Simulation summary

DFT (r2SCAN) predicts that Pt3W (I4/mmm, no. 139) has a ρ_calc of 21.02 g/cm3, an E_compound − E_competing phases of 54 meV atom⁻¹, an E_coh per atom of 6.50 eV atom⁻¹ and a N(E_F) of 0.67 per eV per atom.

BEEF-vdW predicts that Ni2Zr3Sc3 (Amm2, no. 38) has a ρ_calc of 5.40 g/cm3, an E_compound − E_competing phases of 43 meV atom⁻¹ and a N(E_F) of 1.27 per eV per atom.

DFT (r2SCAN) gives FeSc2 (I4/mmm, no. 139) a ρ_calc of 4.34 g/cm3, an E_compound − E_competing phases of 110 meV atom⁻¹, an E_coh per atom of 4.21 eV atom⁻¹ and a N(E_F) of 0.28 per eV per atom.

DFT (r2SCAN) predicts that AlFe4Si3 (P4/mmm, no. 123) has a ρ_calc of 6.71 g/cm3, an E_compound − E_competing phases of 1 meV atom⁻¹, an E_coh per atom of 4.83 eV atom⁻¹ and a N(E_F) of 0.28 per eV per atom.

r²SCAN+rVV10 predicts that ZrTm2S5 (Pnma, no. 62) has a ρ_calc of 6.25 g/cm3 and an E_compound − E_competing phases of -11 meV atom⁻¹.

DFT (r2SCAN) gives MnZr6Sb2 (P-62m, no. 189) a ρ_calc of 7.15 g/cm3, an E_compound − E_competing phases of -10 meV atom⁻¹, an E_coh per atom of 5.27 eV atom⁻¹ and a N(E_F) of 0.56 per eV per atom.

DFT (r2SCAN) predicts that Ga5Cu2La (Immm, no. 71) has a ρ_calc of 7.29 g/cm3, an E_compound − E_competing phases of 49 meV atom⁻¹ and a N(E_F) of 0.25 per eV per atom.

DFT (r2SCAN) predicts that AlNb5 (Cmmm, no. 65) has a ρ_calc of 7.71 g/cm3, an E_compound − E_competing phases of 43 meV atom⁻¹, an E_coh per atom of 6.07 eV atom⁻¹ and a N(E_F) of 0.84 per eV per atom.

r²SCAN+rVV10 gives amorphous Ge30Se52S18 (remark: a learned potential made the glass) a volumetric mass density of 3.748 g/cm3, an E of 14.433 GPa, a mean coordination number (MCN) of 2.593, an average bond distance of 2.338 Å and a formation energy of -0.197 eV atom⁻¹.

DFT (r2SCAN) gives K16Na16TiO48Te15 (P3, no. 143) a ρ_calc of 3.66 g/cm3, an E_compound − E_competing phases of 59 meV atom⁻¹ and an E_coh per atom of 3.78 eV atom⁻¹.

DFT (r2SCAN) gives ordered Sr0.5Ca0.5H2 (P21/m, no. 11) a ρ_calc of 2.74 g/cm3, an E_compound − E_competing phases of 12 meV atom⁻¹ and an E_coh per atom of 2.86 eV atom⁻¹.

r²SCAN+rVV10 predicts that amorphous 25.9Al2O3-51.9TiO2-22.2Ta2O5 (mol%) (remark: a learned potential made the glass) has a volumetric mass density of 5.381 g/cm3, an E of 129.411 GPa, an average cation CN of 5.394, an average bond distance of 1.917 Å and a formation energy of -3.173 eV atom⁻¹.